Cs2ZnCl3F2 (space group Amm2) by DFT-HSE06 → unit cell volume 452.4 Å³, number of formula units Z 2, volume per atom 28.28 Å³
Sc2Pt3Al5 (space group Cmc21) by DFT-r2SCAN → unit-cell volume (Z = 4) 674.8 Å³, volume per atom 16.87 Å³